First-principles data

compound  symmetry  system  functional  remark  result  observed
MnHoPS  P4/nmm, no. 129  -  r2SCAN+rVV10  -  formation energy -1.4 eV atom⁻¹  -
Ce₃Te₄  I-43d, no. 220  -  r2SCAN  -  atomic volume 32 A^3/atom  -
ZnCu₃  Imm2, no. 44  -  r2SCAN  -  interband imaginary permittivity ε″ at 3 eV 5.9; interband imaginary permittivity ε″ at 5 eV 6.6  -
MnCa₂N₃  P-1, no. 2  -  PET-OMat-S (machine-learned potential)  -  lowest zone-centre optic mode frequency (negative when imaginary) 123.7 cm^-1  -
ReTe₂  P-1, no. 2  -  r2SCAN + spin-orbit coupling  The undoped crystal's own electrons and holes change the coefficient by 10 μV/K or more up to 10¹⁹ per cm³ at 600 K and up to 10²⁰ at 900 K, and the second set's often at heavier doping and lower temperature too. Those values hang on the gap, and on giving electrons and holes the same relaxation time. r2SCAN usually makes a gap too narrow. HSE06 gives these bands a gap of 0.81 eV  relaxation-time-normalized electrical conductivity of the undoped crystal at 300 K 0.00025 ×10¹⁸ per Ω m s; relaxation-time-normalized electrical conductivity of the undoped crystal at 600 K 0.081 ×10¹⁸ per Ω m s; relaxation-time-normalized electrical conductivity of the undoped crystal at 900 K 0.66 ×10¹⁸ per Ω m s  -
huntite-type NdGa₃B₄O₁₂  -  V_O, 18f site at (0.03, 0.22, 0.19)  HSE06  4f levels left out  transition level (0/2+) above Ev 3.85 eV; transition level (0/2+) below Ec 2.79 eV; transition level (2−/0) above Ev 5.22 eV; transition level (2−/0) below Ec 1.42 eV  -
TlLiHPO₃  C2, no. 5  C_O, 4c position, (x, y, z) = (0.14, 0.19, 0.27)  HSE06  -  donor level (0/+) above Ev 1.99 eV; donor level (0/+) below Ec 3.15 eV; acceptor level (−/0) above Ev 2.41 eV; acceptor level (−/0) below Ec 2.73 eV; double acceptor level (2−/−) above Ev 3.37 eV; double acceptor level (2−/−) below Ec 1.77 eV  -
TiOCl  Pmmn, no. 59  -  HSE06  -  calculated band-gap energy 2.3 eV  band gap = 1.8 eV
Ag2CdSnS4  Pmn21  -  r2SCAN+rVV10 and r2SCAN  -  C11 76.4 GPa; C12 48.1 GPa; C13 44.1 GPa; C22 75.6 GPa; C23 51.1 GPa; C33 95.2 GPa  -
ordered AgTe₀.₅SSe₀.₅  Cc, no. 9  neutral S_Se, 48 atoms per supercell  optB88-vdW  -  calculated max. energy gap near EF 1.224 eV; calculated E_LUMO − E_HOMO 1.224 eV  -
ordered PbSe₀.₈Te₀.₂  R-3m, no. 166  at p = 6 GPa  PET-MAD-S 1.6 (machine-learned potential)  without LO-TO splitting  highest Γ-point phonon frequency 176 cm^-1  -
10H-ZnS  -  -  r2SCAN + spin-orbit coupling  -  spin splitting ΔEVB 0.00 meV; spin-orbit-induced spin splitting in the conduction band 0.00 meV  -
ZrTi2N4  Cmcm  -  Boltzmann equation in r2SCAN  -  off-diagonal share of the lattice thermal conductivity at 300 K from r2SCAN Boltzmann transport 9.40 %; mean fractional phonon linewidth at T = 300 K from r²SCAN Boltzmann transport calculations 3.44 %  -
NbAmNa₅P₄  Cc, no. 9  -  r2SCAN  -  site-projected magnetic moment of Am 6.36 μB; site-projected magnetic moment of Nb 0.11 μB  -
CaFr₂I₂Cl₂  I4/mmm, no. 139  -  r2SCAN+rVV10  -  electron effective mass mn* (density of states) 0.32 m_e; conduction band effective density of states Nc at 300 K 4.5e+18 per cm³; energy separation between the two lowest conduction bands 0.07 eV; hole mass 2.0 m_e; valence-band density-of-states effective mass 6.4 m_e; effective valence band density of states (300 K) 4.1e+20 per cm³  -
Zn₅RhSr₂  I4mm, no. 107  -  r2SCAN  -  atomic volume 23 A^3/atom  -
InMg₂CuSe₄  Cm, no. 8  300 K  r2SCAN+rVV10  -  phonon frequency below which 50% of the heat is carried for a grain size of 100 nm 48 cm^-1; phonon frequency below which 90% of the heat is carried for a grain size of 100 nm 95 cm^-1  -
D019 Ni₃Zr(20-21) surface  -  non-spin-polarized  r2SCAN  -  surface energy 2.4 J/m^2  -
Cu(HSeO3)2  P21/c  at 300 K  r2SCAN+rVV10  -  lattice thermal conductivity κL in the a direction 1.9 W/m-K  -
ordered AgIn₀.₅Al₀.₅Te₂  I-4, no. 82  electrons in the conduction band  r2SCAN + spin-orbit coupling  -  S (900 K, doping 1e+18 cm⁻³) -408 μV/K; S (900 K, doping 1e+19 cm⁻³) -234 μV/K; S (900 K, doping 1e+20 cm⁻³) -136 μV/K  -
Ta₂ZrMg₅N₈  P-1, no. 2  gap: G0W0, wavelength: 193, period: 100, width: 30, height: 150  r2SCAN with the gap of G0W0 from r2SCAN, with independent particles  -  index of refraction of the film at 193 nm 2.23; 193 nm k value of the film 1.27  -
IrMnCuO₆  C2/c, no. 15  -  r2SCAN+U  -  absolute value of the spin moment μS at the Cu site (SOC included) 0.65 μB; absolute value of the spin moment μS at the Mn site (SOC included) 2.57 μB; absolute value of the spin moment μS at the Ir site (SOC included) 0.75 μB  -
AlInP₂(001) [zincblende (100)]/CuBr(100), lattice match 2  -  -  r2SCAN+rVV10  -  smallest atom-to-atom distance between the two slabs 2.16 Å  -
GaPbIO6  P312  -0.5% biaxial strain in the (0001) plane  r2SCAN  -  lowest zone-centre optic mode frequency (negative when imaginary) 79.53 cm^-1; orientationally averaged electronic relative permittivity εr,∞ 4.111; n∞ (orientational average) 2.027  -
AlS  Pnnm, no. 58  -  r2SCAN  -  energy above hull (E_hull) 63 meV/atom; cohesive energy (E_coh) 4.25 eV atom⁻¹; mass density 2.11 g/cm3  -
trirutile WV₂O₆(0 0 1) surface  -  VO₂ termination above WO₂  r2SCAN+U  -  change in distance of the outermost O atoms from the slab midplane on relaxation -0.03 Å; change in distance of the outermost V atoms from the slab midplane on relaxation -0.23 Å  -
SnIrHf  F-43m, no. 216  -  isotropic Eliashberg theory in r2SCAN  -  superconducting Tc within the isotropic approximation to Eliashberg theory 3.2 K  -
IrH₂Br₆  C2/c, no. 15  -  r2SCAN+rVV10  -  Néel temperature TN 5.6 K; mean-field transition temperature TMF 9.1 K; paramagnetic Curie temperature θp -6.4 K; spin-wave bandwidth 5.4 meV; maximum spin wave speed c_max 3.5 km s⁻¹; lowest magnon velocity 1.4 km s⁻¹  -
Pa-3 RuTe2(110) on P-43m Cu3NbS4(110)  -  -  r2SCAN+rVV10 with HSE06 band edges  -  valence band offset (RuTe₂ relative to Cu₃NbS₄) 0.230 eV; conduction band offset (RuTe₂ relative to Cu₃NbS₄) -1.65 eV  -
defect chalcopyrite Ga₂HgS₄(1 0 0) surface  -  a half-occupied layer of S termination above a half-occupied layer of S and HgGa₂, from the bulk band edges  HSE06  -  surface ionization potential 7.5 eV  -
Y₃Ge₆N₁₁  P4bm, no. 100  -  r2SCAN  has imaginary modes; without LO-TO splitting  highest Γ-point phonon frequency 1030 cm^-1  -
Ba2PdBi2  C2/m  -  r2SCAN+rVV10  -  6p orbital population per Bi atom (occupied states) 4.2; occupied Bi 6p band center relative to the Fermi level -2.30 eV  -